Within r2SCAN, MgIrCuGa (F-43m) is found to have an absorption of a small sphere in water (400 to 700 nm) of 26 μm²/μm³ and an absorption of a small sphere in water (700 to 1350 nm) of 3.6 μm²/μm³.
Pd6P (#14) was studied in r2SCAN, where its absorption of a small sphere in water (400 to 700 nm) equals 18 μm²/μm³ and its absorption of a small sphere in water (700 to 1350 nm) equals 4.6 μm²/μm³.
Ca3Pd2Ge4 (#12) was studied in r2SCAN, where its absorption of a small sphere in water (400 to 700 nm) equals 18 μm²/μm³ and its absorption of a small sphere in water (700 to 1350 nm) equals 6.5 μm²/μm³.
Ti2TaB6 (#191) was studied in r2SCAN, where its absorption of a small sphere in water (400 to 700 nm) equals 15 μm²/μm³ and its absorption of a small sphere in water (700 to 1350 nm) equals 6.3 μm²/μm³.
Within r2SCAN, AgIn4 (#87) is found to have an absorption of a small sphere in water (400 to 700 nm) of 4.5 μm²/μm³ and an absorption of a small sphere in water (700 to 1350 nm) of 1.2 μm²/μm³.
Within r2SCAN, Sc2Ni2Sn (#127) is found to have an absorption of a small sphere in water (400 to 700 nm) of 15 μm²/μm³ and an absorption of a small sphere in water (700 to 1350 nm) of 4.7 μm²/μm³.
NbRu2Pd (#123) was studied in r2SCAN, where its absorption of a small sphere in water (400 to 700 nm) equals 7.0 μm²/μm³ and its absorption of a small sphere in water (700 to 1350 nm) equals 3.1 μm²/μm³.
TbAl2Si2 (#164) was studied in r2SCAN, where its absorption of a small sphere in water (400 to 700 nm) equals 12 μm²/μm³ and its absorption of a small sphere in water (700 to 1350 nm) equals 6.9 μm²/μm³.